DFT results

Within optB88-vdW, Ca₃La₂Ba (space group #123) is found to have a unit cell volume (6 atoms) of 242.2 Å³.
CrW₇ (space group #12) was studied in RPBE, where its volume of the unit cell equals 250.5 Å³ and its number of formula units Z equals 2.
Within r2SCAN, Pd₉YSr₂ (space group #166) is found to have a conventional cell volume (hexagonal axes) of 680.0 Å³, a number of formula units Z of 3 and a volume per atom of 18.89 Å³.
K4ZnTe3O12 (space group R-3m) was studied in r2SCAN, where its unit cell volume (hexagonal axes) equals 867.0 Å³, its number of atoms in the cell equals 60 and its volume per atom equals 14.45 Å³.
SnCo₃B (space group #221) was studied in r2SCAN, where its unit cell volume equals 57.35 Å³, its number of formula units Z equals 1 and its volume per atom equals 11.47 Å³.
CdMg₃Te₂S₂ (space group #35) was studied in r2SCAN, where its unit-cell volume equals 452.8 Å³ and its number of formula units Z equals 2.
Within HSE06, Ba₂CaWO₆ (barium calcium tungsten oxide) (space group #87) is found to have a cell volume V of 295.6 Å³ and a number of atoms in the cell of 20.
Within r2SCAN+rVV10, Hg₃Tl₂O₄ (space group #15) is found to have a conventional cell volume (Z = 4) of 682.2 Å³.
hexagonal GeSb4Te7 (space group P-3m1) was studied in r2SCAN+rVV10, where its unit cell volume equals 379.9 Å³ and its number of atoms in the cell equals 12.
Within r2SCAN, CsMgCl₃·6H₂O (space group #15) is found to have a volume of the unit cell of 1236 Å³ and a number of atoms in the cell of 92.
Within r2SCAN+U, LiCuMnGeO4 (space group I-4) is found to have a conventional cell volume (Z = 2) of 187.4 Å³.
Al₂GaPAs₂ (space group #156) was studied in r2SCAN+rVV10, where its cell volume V (6 atoms) equals 131.2 Å³ and its volume per atom equals 21.86 Å³.